Calculated properties

formula; space group; theory; result
La2MgMnSe5; No. 36; DFT-r2SCAN; "shear modulus 28.6 GPa; Young's modulus 74.5 GPa; Poisson ratio 0.30; density 5.60 g/cm³; hydrostatic bulk modulus 62.2 GPa; universal anisotropy index 0.12"
TiVRu2; No. 225; DFT-r2SCAN; "shear modulus 106 GPa; Young's modulus 276 GPa; Poisson ratio 0.31; density 9.00 g/cm³; hydrostatic bulk modulus 240 GPa; universal anisotropy index 0.06"
AuCrTe2; No. 166; r2SCAN+rVV10; "shear modulus 15.6 GPa; Young's modulus 42.9 GPa; Poisson ratio 0.37; density 7.54 g/cm³; hydrostatic bulk modulus 47.2 GPa; universal anisotropy index 9.0"
Ba6Ca; R-3m; DFT-r2SCAN; "shear modulus 6.4 GPa; Young's modulus 15.6 GPa; Poisson ratio 0.22; density 3.31 g/cm³; hydrostatic bulk modulus 9.2 GPa; universal anisotropy index 1.6"
PtAg6Au; No. 123; DFT-r2SCAN; "shear modulus 37.8 GPa; Young's modulus 103 GPa; Poisson ratio 0.36; density 12.7 g/cm³; hydrostatic bulk modulus 125 GPa; universal anisotropy index 1.1"
Sc3MgO; Cmmm; DFT-r2SCAN; "shear modulus 56.5 GPa; Young's modulus 139 GPa; Poisson ratio 0.23; density 3.19 g/cm³; hydrostatic bulk modulus 84.0 GPa; universal anisotropy index 0.61"
Sc3Hf4N8; C2/m; DFT-r2SCAN; "shear modulus 168 GPa; Young's modulus 403 GPa; Poisson ratio 0.20; density 8.77 g/cm³; hydrostatic bulk modulus 220 GPa; universal anisotropy index 0.01"
MoSn2; No. 180; r2SCAN+rVV10; "shear modulus 79 GPa; Young's modulus 198 GPa"
Sc4Bi3Se; No. 65; r2SCAN+rVV10; "shear modulus 42 GPa; Young's modulus 105 GPa"
CsPbBrCl2; No. 127; r2SCAN+rVV10; "shear modulus 9.6 GPa; Young's modulus 25.6 GPa; Poisson ratio 0.33; density 4.56 g/cm³; hydrostatic bulk modulus 23.9 GPa; universal anisotropy index 1.4"
Ti3W2MoB4; No. 38; DFT-r2SCAN; "shear modulus 193 GPa; Young's modulus 466 GPa"
Cd2SnGeP4; I-4; r2SCAN+rVV10; "shear modulus 34 GPa; Young's modulus 89 GPa"
Sr3MgIn12; No. 123; DFT-r2SCAN; "shear modulus 17.4 GPa; Young's modulus 43.9 GPa; Poisson ratio 0.26; density 6.27 g/cm³; hydrostatic bulk modulus 28.1 GPa; universal anisotropy index 1.7"
K3LaSb2O6; No. 164; DFT-r2SCAN; "shear modulus 21.5 GPa; Young's modulus 54.6 GPa; Poisson ratio 0.27; density 4.12 g/cm³; hydrostatic bulk modulus 37.8 GPa; universal anisotropy index 0.83"
Er4Sb3; I-43d; r2SCAN+rVV10; "shear modulus 35.5 GPa; Young's modulus 92.4 GPa; Poisson ratio 0.30; density 9.33 g/cm³; hydrostatic bulk modulus 77.4 GPa; universal anisotropy index 0.24"
Nb2CoP; No. 11; DFT-r2SCAN; "shear modulus 119 GPa; Young's modulus 304 GPa; Poisson ratio 0.27; density 7.93 g/cm³; hydrostatic bulk modulus 224 GPa; universal anisotropy index 0.23"
monoclinic fergusonite lutetium niobate; -; DFT-r2SCAN; "shear modulus 65 GPa; Young's modulus 172 GPa"
half-Heusler ScAuSn; -; DFT-r2SCAN; "shear modulus 51.1 GPa; Young's modulus 131 GPa; Poisson ratio 0.28; density 8.87 g/cm³; hydrostatic bulk modulus 101 GPa; universal anisotropy index 0.31"
Sc2In2N; No. 166; DFT-r2SCAN; "shear modulus 39.9 GPa; Young's modulus 105 GPa; Poisson ratio 0.31; density 5.83 g/cm³; hydrostatic bulk modulus 90.7 GPa; universal anisotropy index 2.9"
MgCu4Ga; No. 216; DFT-r2SCAN; "shear modulus 34.9 GPa; Young's modulus 95.3 GPa; Poisson ratio 0.37; density 7.19 g/cm³; hydrostatic bulk modulus 118 GPa; universal anisotropy index 0.48"
NiTe3; No. 164; r2SCAN+rVV10; "shear modulus 23 GPa; Young's modulus 58 GPa"
Sr3MgPdO6; No. 167; DFT-r2SCAN; "shear modulus 68.5 GPa; Young's modulus 172 GPa; Poisson ratio 0.26; density 5.51 g/cm³; hydrostatic bulk modulus 118 GPa; universal anisotropy index 0.18"
Pd4Cu3Sb; No. 51; r2SCAN+rVV10; "shear modulus 46 GPa; Young's modulus 126 GPa"
CaLa2RhO6; No. 14; DFT-r2SCAN; "shear modulus 59.2 GPa; Young's modulus 157 GPa; Poisson ratio 0.33; density 6.29 g/cm³; hydrostatic bulk modulus 149 GPa; universal anisotropy index 0.50"